DFT results

Ca$_2$HfTaAs$_4$ (#10) was studied in r2SCAN meta-GGA, where its plasma frequency equals 3.51 eV, its rms Fermi velocity equals 5.82 ×10⁵ m/s, its resistivity times mean free path equals 24.0 ×10⁻¹⁶ Ω m², its lowest plasma frequency equals 2.31 eV, its highest plasma frequency equals 4.19 eV and its resistivity times mean free path along best axis equals 17.4 ×10⁻¹⁶ Ω m². Within r2SCAN meta-GGA, GeVS2 (P63/mmc) is found to have a plasma frequency of 3.90 eV, a rms Fermi velocity of 6.33 ×10⁵ m/s, a resistivity times mean free path of 24.0 ×10⁻¹⁶ Ω m², a lowest plasma frequency of 1.95 eV, a highest plasma frequency of 4.58 eV and a resistivity times mean free path along best axis of 18.4 ×10⁻¹⁶ Ω m². MnFeIr$_6$ (#123) was studied in r2SCAN meta-GGA, where its plasma frequency equals 5.22 eV, its rms Fermi velocity equals 4.07 ×10⁵ m/s, its resistivity times mean free path equals 8.27 ×10⁻¹⁶ Ω m², its lowest plasma frequency equals 4.84 eV, its highest plasma frequency equals 5.40 eV and its resistivity times mean free path along best axis equals 7.90 ×10⁻¹⁶ Ω m². Within r2SCAN+rVV10, PaPuSe$_4$ (#123) is found to have a plasma frequency of 0.47 eV, a rms Fermi velocity of 1.46 ×10⁵ m/s, a resistivity times mean free path of 394 ×10⁻¹⁶ Ω m², a lowest plasma frequency of 0.46 eV, a highest plasma frequency of 0.47 eV and a resistivity times mean free path along best axis of 389 ×10⁻¹⁶ Ω m². Mg$_4$Cu$_3$Au (#123) was studied in r2SCAN meta-GGA, where its plasma frequency equals 8.01 eV, its rms Fermi velocity equals 11.8 ×10⁵ m/s, its resistivity times mean free path equals 9.30 ×10⁻¹⁶ Ω m², its lowest plasma frequency equals 7.80 eV, its highest plasma frequency equals 8.11 eV and its resistivity times mean free path along best axis equals 9.16 ×10⁻¹⁶ Ω m². CoNiIr$_4$ (#36) was studied in r2SCAN meta-GGA, where its plasma frequency equals 2.75 eV, its rms Fermi velocity equals 1.84 ×10⁵ m/s, its resistivity times mean free path equals 13.3 ×10⁻¹⁶ Ω m², its lowest plasma frequency equals 2.52 eV, its highest plasma frequency equals 2.88 eV and its resistivity times mean free path along best axis equals 12.3 ×10⁻¹⁶ Ω m². Within r2SCAN meta-GGA, SrPd (#62) is found to have a plasma frequency of 1.39 eV, a rms Fermi velocity of 3.64 ×10⁵ m/s, a resistivity times mean free path of 110 ×10⁻¹⁶ Ω m², a lowest plasma frequency of 1.29 eV, a highest plasma frequency of 1.51 eV and a resistivity times mean free path along best axis of 90.5 ×10⁻¹⁶ Ω m². InZr5S8 (Cm) was studied in r2SCAN meta-GGA, where its plasma frequency equals 1.74 eV, its rms Fermi velocity equals 2.18 ×10⁵ m/s, its resistivity times mean free path equals 38.8 ×10⁻¹⁶ Ω m², its lowest plasma frequency equals 0.98 eV, its highest plasma frequency equals 2.51 eV and its resistivity times mean free path along best axis equals 20.3 ×10⁻¹⁶ Ω m². RhGe13Si17P (P1) was studied in r2SCAN meta-GGA, where its plasma frequency equals 0.35 eV, its rms Fermi velocity equals 2.25 ×10⁵ m/s, its lowest plasma frequency equals 0.17 eV, its highest plasma frequency equals 0.47 eV and its resistivity times mean free path along best axis equals 610 ×10⁻¹⁶ Ω m². Within r2SCAN meta-GGA, BaAu$_2$GaSn (#119) is found to have a plasma frequency of 5.24 eV, a rms Fermi velocity of 7.51 ×10⁵ m/s, a resistivity times mean free path of 14.5 ×10⁻¹⁶ Ω m², a lowest plasma frequency of 3.53 eV, a highest plasma frequency of 5.91 eV and a resistivity times mean free path along best axis of 11.4 ×10⁻¹⁶ Ω m². YFe$_4$In (#216) was studied in r2SCAN meta-GGA, where its plasma frequency equals 2.02 eV, its rms Fermi velocity equals 2.64 ×10⁵ m/s, its resistivity times mean free path equals 39.6 ×10⁻¹⁶ Ω m² and its spin polarisation of current equals 74 %. Within r2SCAN meta-GGA, Nb$_2$Si (#189) is found to have a plasma frequency of 2.90 eV, a rms Fermi velocity of 2.27 ×10⁵ m/s, a resistivity times mean free path of 15.1 ×10⁻¹⁶ Ω m², a lowest plasma frequency of 2.36 eV, a highest plasma frequency of 3.76 eV and a resistivity times mean free path along best axis of 9.39 ×10⁻¹⁶ Ω m². Pd$_2$Zn (#62) was studied in r2SCAN meta-GGA, where its plasma frequency equals 4.47 eV, its rms Fermi velocity equals 6.98 ×10⁵ m/s, its resistivity times mean free path equals 18.0 ×10⁻¹⁶ Ω m², its lowest plasma frequency equals 3.82 eV, its highest plasma frequency equals 4.79 eV and its resistivity times mean free path along best axis equals 15.2 ×10⁻¹⁶ Ω m². Zr$_4$ZnSnC$_2$ (#187) was studied in r2SCAN meta-GGA, where its plasma frequency equals 3.53 eV, its rms Fermi velocity equals 4.17 ×10⁵ m/s, its resistivity times mean free path equals 19.7 ×10⁻¹⁶ Ω m², its lowest plasma frequency equals 1.49 eV, its highest plasma frequency equals 4.19 eV and its resistivity times mean free path along best axis equals 14.4 ×10⁻¹⁶ Ω m². Within r2SCAN meta-GGA, In$_2$GaSn$_3$ (#65) is found to have a plasma frequency of 8.71 eV, a rms Fermi velocity of 12.6 ×10⁵ m/s, a resistivity times mean free path of 8.64 ×10⁻¹⁶ Ω m², a lowest plasma frequency of 7.58 eV, a highest plasma frequency of 9.50 eV and a resistivity times mean free path along best axis of 7.27 ×10⁻¹⁶ Ω m². Within r2SCAN meta-GGA, MnCoIr$_6$ (#123) is found to have a plasma frequency of 5.52 eV, a rms Fermi velocity of 4.44 ×10⁵ m/s, a resistivity times mean free path of 7.91 ×10⁻¹⁶ Ω m², a lowest plasma frequency of 4.98 eV, a highest plasma frequency of 5.76 eV and a resistivity times mean free path along best axis of 7.29 ×10⁻¹⁶ Ω m². Within r2SCAN meta-GGA, PaPt$_3$ (#194) is found to have a plasma frequency of 3.35 eV, a rms Fermi velocity of 4.22 ×10⁵ m/s, a resistivity times mean free path of 19.6 ×10⁻¹⁶ Ω m², a lowest plasma frequency of 2.76 eV, a highest plasma frequency of 3.61 eV and a resistivity times mean free path along best axis of 16.7 ×10⁻¹⁶ Ω m². Au$_6$GeBi$_2$ (#164) was studied in r2SCAN meta-GGA, where its plasma frequency equals 5.35 eV, its rms Fermi velocity equals 8.34 ×10⁵ m/s, its resistivity times mean free path equals 14.9 ×10⁻¹⁶ Ω m², its lowest plasma frequency equals 5.27 eV, its highest plasma frequency equals 5.49 eV and its resistivity times mean free path along best axis equals 14.9 ×10⁻¹⁶ Ω m². Y$_4$Mg$_3$Ru (#123) was studied in r2SCAN meta-GGA, where its plasma frequency equals 3.27 eV, its rms Fermi velocity equals 3.79 ×10⁵ m/s, its resistivity times mean free path equals 19.4 ×10⁻¹⁶ Ω m², its lowest plasma frequency equals 3.15 eV, its highest plasma frequency equals 3.32 eV and its resistivity times mean free path along best axis equals 19.3 ×10⁻¹⁶ Ω m². La3Al2Sn3 (Cmcm) was studied in r2SCAN meta-GGA, where its plasma frequency equals 1.75 eV, its rms Fermi velocity equals 2.66 ×10⁵ m/s, its resistivity times mean free path equals 47.8 ×10⁻¹⁶ Ω m², its lowest plasma frequency equals 1.19 eV, its highest plasma frequency equals 2.07 eV and its resistivity times mean free path along best axis equals 34.4 ×10⁻¹⁶ Ω m². Nb$_{14}$InSn (#65) was studied in r2SCAN meta-GGA, where its plasma frequency equals 4.51 eV, its rms Fermi velocity equals 3.64 ×10⁵ m/s, its resistivity times mean free path equals 9.52 ×10⁻¹⁶ Ω m², its lowest plasma frequency equals 3.83 eV, its highest plasma frequency equals 5.61 eV and its resistivity times mean free path along best axis equals 6.37 ×10⁻¹⁶ Ω m². Within r2SCAN meta-GGA, PaTc2Ga (P4/mmm) is found to have a plasma frequency of 5.87 eV, a rms Fermi velocity of 4.84 ×10⁵ m/s, a resistivity times mean free path of 7.45 ×10⁻¹⁶ Ω m², a lowest plasma frequency of 5.60 eV, a highest plasma frequency of 6.37 eV and a resistivity times mean free path along best axis of 7.20 ×10⁻¹⁶ Ω m². Within r2SCAN meta-GGA, Zr2Rh3Sn2 (R3m) is found to have a plasma frequency of 1.69 eV, a rms Fermi velocity of 2.01 ×10⁵ m/s, a resistivity times mean free path of 36.3 ×10⁻¹⁶ Ω m², a lowest plasma frequency of 1.63 eV, a highest plasma frequency of 1.72 eV and a resistivity times mean free path along best axis of 35.4 ×10⁻¹⁶ Ω m². CrIrPd$_2$ (#123) was studied in r2SCAN meta-GGA, where its plasma frequency equals 5.43 eV, its rms Fermi velocity equals 3.90 ×10⁵ m/s, its resistivity times mean free path equals 6.93 ×10⁻¹⁶ Ω m², its lowest plasma frequency equals 5.28 eV, its highest plasma frequency equals 5.73 eV and its resistivity times mean free path along best axis equals 6.22 ×10⁻¹⁶ Ω m².